Simulation summary

| compound | space group | method | remark | result |
|---|---|---|---|---|
| ScTi3S6 | C2/m | r2SCAN | - | net moment per formula unit 0.00 μB |
| rhombohedral LiB | R-3m | r2SCAN+D4 | - | total spin moment 0.00 μB per formula unit |
| trigonal CoMn | P3m1 | MS-PBEl | another spin order may be lower | net moment 1.78 μB/formula unit |
| tetragonal UPdAs2 | P4/nmm | HSE12s | another spin order may be lower | magnetic moment 1.75 μB per formula unit |
| orthorhombic CuZn4AlS6 | C222 | HSE06 | - | total magnetic moment 0.00 μB/formula unit |
| orthorhombic Fe3Co5 | Amm2 | PBEsol | - | magnetic moment per formula unit 15.14 μB |
| Zr3Ti4Al13 | P4/mmm | r2SCAN | the magnetic order is undecided | total magnetic moment 1.2 μB per formula unit |
| orthorhombic BaPdS2 | Cmcm | r2SCANh | - | magnetic moment 0.00 μB/formula unit |
| trigonal Cs2LiNiI6 | P-3m1 | r2SCAN+U+rVV10 | - | net magnetic moment 0.00 μB/formula unit |
| orthorhombic La3AlO6 | Cmc21 | r2SCAN | - | total magnetic moment 0.00 μB per formula unit |
| monoclinic RbFe3Te3 | P21/m | r2SCAN | - | net magnetic moment 7.50 μB/formula unit |
| cubic TiRuTe | F-43m | r2SCAN+rVV10 | - | M_tot 0.00 μB per formula unit |
| triclinic CeHf7O16 | P-1 | r2SCAN | - | total magnetic moment 0.00 μB/formula unit |
| tetragonal MgMnGe | P4/nmm | vdW-DF-C09 | other calculations of this phase find no net moment | net moment 2.03 μB/formula unit |
| V3Al | Pm-3n | PBEsol | other calculations of this phase find no net moment | magnetic moment 0.60 μB/formula unit |
| cubic LuAc2GaO6 | Fm-3m | r2SCAN | - | M_tot 0.00 μB per formula unit |
| W2B | Pnma | PBE | - | total spin moment 0.00 μB/formula unit |
| orthorhombic Tl2HgSe2 | Ibam | r2SCAN+rVV10 | - | magnetic moment 0.00 μB per formula unit |
| rhombohedral Gd2CBr | R-3m | r2SCAN | - | total spin moment 14.69 μB per formula unit |
| MgV4Co5 | P4/mmm | MS0 | another spin order may be lower | total spin moment 7.33 μB per formula unit |
| orthorhombic TlLuMg3S5 | Pmm2 | r2SCAN+rVV10 | - | total magnetic moment 0.00 μB per formula unit |
| tetragonal CaTi3N | P4/mmm | r2SCAN | - | net magnetic moment 0.00 μB per formula unit |
| monoclinic KCuH2 | C2/c | r2SCAN | - | M_tot 0.00 μB per formula unit |
| trigonal LaNb7O19 | P321 | r2SCANh | - | total magnetic moment 0.00 μB per formula unit |
| Ga2AlTe3 | Cm | r2SCAN+rVV10 | - | total magnetic moment per formula unit 0.00 μB |
| Li3Ba2AgBi4 | P-4m2 | r2SCAN+rVV10 | - | total spin moment per formula unit 0.00 μB |
| cubic Th2CuIn | Fm-3m | r2SCAN | - | magnetic moment 0.00 μB/formula unit |
| tetragonal La2Cr2O3S2 | I4/mmm | HSE06 | not the ground state | net magnetic moment 8.00 μB/formula unit |
| triclinic BiGeS4 | P-1 | r2SCAN | - | total spin moment 0.00 μB per formula unit |
| tetragonal MnCoAl2 | P4/mmm | PW91 | - | net magnetic moment 2.18 μB/formula unit |
| tetragonal KCuFeO2F2 | P4/nmm | r2SCAN+U | - | magnetic moment per formula unit 0.00 μB |
| triclinic C6H16CoN10O8 | P-1 | r2SCAN0 | - | total magnetic moment per formula unit 3.00 μB |